Q: What does DFT-HSE06 give for Na2CaCeF8 in I-4m2?
A: The calculated direct band gap is 4.76 eV, the calculated fundamental gap including spin–orbit effects is 4.60 eV and the calculated minimum vertical band gap in the presence of SOC is 4.62 eV.

Q: What does DFT-HSE06 give for Mg2O(OH)2 in P-3m1?
A: The calculated band gap is 5.8 eV.

Q: What does DFT-r2SCAN give for intermetallic ZrCo4Al in F-43m?
A: The volume-normalised absorption cross-section of a small spherical particle in water over 400–700 nm is 13 μm²/μm³ and the volume-normalised absorption cross-section of a small spherical particle in water over 700–1350 nm is 4.2 μm²/μm³.

Task: estimate the DFT-r2SCAN result for intermetallic Y4Co4In in C2/m.
Answer: maximum ρλ over the transport axes 61.9 ×10⁻¹⁶ Ω m²

Task: estimate the DFT-r2SCAN result for intermetallic Rh4Zn3Al in P4/mmm.
Answer: imaginary part of the dielectric constant due to interband transitions at 0.5 eV 36, imaginary part of the dielectric constant due to interband transitions at 0.75 eV 17, imaginary part of the dielectric constant due to interband transitions at 1 eV 15, imaginary part of the dielectric constant due to interband transitions at 1.25 eV 12, imaginary part of the dielectric constant due to interband transitions at 1.5 eV 11 and imaginary part of the dielectric constant due to interband transitions at 2 eV 13

Q: What does DFT-r2SCAN give for the intermetallic Fe3Ir8(113) surface in C2/m?
A: The E_surf is 2.3 J m-2.

Q: What does DFT-r2SCAN give for intermetallic NbPt5Zn in P4/mmm?
A: The color coordinate L* is 82, the a* (CIELAB colour) is -2, the color parameter b* is -5 and the chroma C* is 5.

Task: estimate the r2SCAN+rVV10 shifted to the HSE06 gap result for K2Sr3I8 in C2/m.
Answer: long-wavelength index of refraction 1.77, electronic contribution to the dielectric constant 3.14, n(589 nm) 1.82, long-wavelength Δn 0.003, birefringence (λ = 589 nm) 0.003 and Abbe number 25